DFT results

Formula & Space group & Theory & Result \\
\hline
In$_2$TeSe$_2$ & Cm & r2SCAN+rVV10 & conventional cell volume 896.4 Å³; number of atoms in the cell 30 \\
Nb$_2$CAl MAX phase & - & DFT (PBEsol) & cell volume V 114.5 Å³; number of formula units Z 2 \\